First-principles data

Crystal	Symmetry	Theory	Result
Hf2CBi	R-3m	r2SCAN meta-GGA	shear modulus 41 GPa; Young's modulus 111 GPa
CaAlAtO6	P-31c	r2SCAN meta-GGA	electrons per atom (filled shells, Al 3p) 0.6; band centre from the valence band top (filled shells, Al 3p) -3.25 eV; electrons per atom (filled shells, At 6p) 1.6; band centre from the valence band top (filled shells, At 6p) -5.11 eV; electrons per atom (filled shells, O 2p) 5.0; band centre from the valence band top (filled shells, O 2p) -1.79 eV
Na3Sr3P2Sb	P-62m	r2SCAN meta-GGA	hole mass (harmonic mean over directions) 0.432 m_e
C14 HfFe2	-	DFT (PBEsol)	plasma energy (carriers by spin, majority) 2.0 eV; states at Fermi level (carriers by spin, majority) 0.37 per eV per atom; electron phonon coupling lambda (carriers by spin, majority) 0.29; transport electron phonon coupling (carriers by spin, majority) 0.29; plasma energy (carriers by spin, minority) 2.2 eV; states at Fermi level (carriers by spin, minority) 0.46 per eV per atom
BaVF5	P2_12_12_1	r2SCAN+U	elastic constant (C11) 40.5 GPa; elastic constant (C12) 33.4 GPa; elastic constant (C13) 24.3 GPa; elastic constant (C22) 72.8 GPa; elastic constant (C23) 27.2 GPa; elastic constant (C33) 108 GPa
Ac5Nb2O12	C2/m	HSE06 hybrid DFT	theoretical band gap 1.8 eV
NaLaP4O12	P2_1/c	HSE06 hybrid DFT	theoretical band gap 7.7 eV
Mg2IrSi2	C2/m	r2SCAN meta-GGA	plasma frequency 4.02 eV; rms Fermi velocity 6.38 ×10⁵ m/s; resistivity times mean free path 20.4 ×10⁻¹⁶ Ω m²; lowest plasma frequency 3.11 eV; highest plasma frequency 4.99 eV; resistivity times mean free path along best axis 14.1 ×10⁻¹⁶ Ω m²